DFT results

formula, space group, case, theory, remark, result, observed
Si2Te, Cmcm, "2D form, 1 layer", HLE17, -, surface electron affinity 4.81 eV, -
Zn2(BO3)(OH), P21, "(1 0 -2) surface plane, terminated by ZnO over Zn, from the bulk band edges", DFT-HSE06, -, surface electron affinity 2.66 eV, -
orthorhombic AgInS2, -, "(1 0 0) surface plane, 14.0 Å film", WC, -, surface electron affinity 4.93 eV, -
MgTe2, Pnnm, "(010) surface, 10.6 Å film", DFT (LDA), -, surface electron affinity 4.31 eV, -
MgCdZn3Te5, R3m, "(11-20) surface plane, 8.8 Å film", HSE12s, -, surface electron affinity 3.22 eV, -
Tutton salt Tl2Cu(SeO4)2·6H2O, -, "(1 0 0) surface plane, terminated by 2 O over Tl, from the bulk band edges", DFT-r2SCAN, -, surface electron affinity 4.60 eV, -
CsPbAs, R3m, "(0 1 0) surface plane, 19.6 Å film", DFT (LDA), -, surface electron affinity 2.64 eV, -
Ag2ZnIn2S5, Cm, "(0 1 0) surface plane, terminated by Ag2ZnIn2S5 over Ag2ZnIn2S5, from the bulk band edges", DFT-r2SCAN, -, surface electron affinity 4.94 eV, -
MgBiO3, R-3, "(11-20) surface plane, 5.6 Å film", DFT (LDA), -, surface electron affinity 5.21 eV, -
GaTaF6, Fm-3m, "(1 0 0) surface plane, terminated by F over GaTaF4, from the bulk band edges", DFT-r2SCAN, -, surface electron affinity 3.30 eV, -
Li2O, P42/mnm, "(0 0 1) surface plane, 18.4 Å film", optB88-vdW, -, surface electron affinity 2.12 eV, -
PbCdOCl2, P21/c, "(0 1 0) surface plane, 6.0 Å film", BEEF-vdW, -, surface electron affinity 3.79 eV, -
CuP10, P-1, "(0 1 1) surface plane, terminated by P over 3 P, from the bulk band edges", r2SCAN+rVV10, -, surface electron affinity 4.09 eV, -
LiFeSi2O6, C2/c, "(0 0 1) surface plane, 9.9 Å film", DFT-r2SCAN, not the ground state, surface electron affinity 6.16 eV, -
Cu2InAlS4, I-4, "(1 0 1) surface plane, terminated by S over Al, from the bulk band edges", DFT-r2SCAN, -, surface electron affinity 4.37 eV, -
orthorhombic Sr2Ge, Pnma, "(001) surface, ending in Sr over Ge, from the bulk band edges", DFT-HSE06, -, surface electron affinity 1.70 eV, -
CaSeO3, P21/c, "(0 0 1) surface plane, terminated by O over Ca, from the bulk band edges", DFT-r2SCAN, -, surface electron affinity 1.17 eV, -
Cu2CoSnSe4, I-42m, "(112) surface, ending in 0.5 Se (out of 3 Se) over Cu2CoSn, from the bulk band edges", DFT-r2SCAN, -, surface electron affinity 4.48 eV, -
HgGeS, -, "film with its surfaces parallel to the (11-20) planes, about 9 Å thick", DFT-PBEsol, -, electron affinity 4.37 eV, -
Sr3CaSn4O12, Pm, "(0 1 0) surface plane, terminated by SrCaO2 over O, from the bulk band edges", DFT-r2SCAN, -, surface electron affinity 2.03 eV, -
ZrCl4, P2/c, "(1 0 0) surface plane, terminated by Cl over Cl and Zr, from the bulk band edges", DFT-HSE06, -, surface electron affinity 4.03 eV, -
Zn3Mn3O8, C2/m, "(0 0 1) surface plane, terminated by Zn over O, from the bulk band edges", DFT-HSE06, -, surface electron affinity 5.07 eV, -
Ca6Se5S, C2/m, "(0 1 0) surface plane, terminated by Ca2Se2 over Ca2SeS, from the bulk band edges", r2SCAN+rVV10, -, surface electron affinity 2.73 eV, -
CdZnGe2As4, I-4, "(001) surface, ending in half a plane of As over CdGe, from the bulk band edges", DFT-r2SCAN, -, surface electron affinity 4.76 eV, -
Cu2AlBS4, I-4, "(101) surface, ending in Cu over S, from the bulk band edges", DFT-r2SCAN, -, surface electron affinity 3.22 eV, -
ZnGa2SeS3, P1, "(2 0 1) surface plane, terminated by ZnGa2SeS3 over ZnGa2SeS3, from the bulk band edges", DFT-r2SCAN, -, surface electron affinity 4.01 eV, -
Cd2SSe, I-42d, "(1 1 0) surface plane, 8.4 Å film", HISS, -, surface electron affinity 3.95 eV, -
Zn6S5Te, C2, "(1 0 0) surface plane, 5.8 Å film", r2SCAN+D3(BJ)-ATM, -, surface electron affinity 3.46 eV, -
Ba2Zr7O16, R-3, "(10-11) surface plane, terminated by Zr over O, from the bulk band edges", DFT-r2SCAN, -, surface electron affinity 0.64 eV, -
α-PrB3O6, -, "(1 1 0) surface plane, terminated by O over O and B, from the bulk band edges", DFT-HSE06, 4f levels left out, surface electron affinity 1.43 eV, -
α-TeO2, P41212, "(1 0 0) surface plane, 12.1 Å film", HSE03, -, surface electron affinity 2.45 eV, -
SrTiO3, Imma, "(0 1 1) surface plane, terminated by O over Ti, from the bulk band edges", DFT-r2SCAN, -, surface electron affinity 5.16 eV, SrTiO3 (Pm-3m): surface electron affinity = 3.9 eV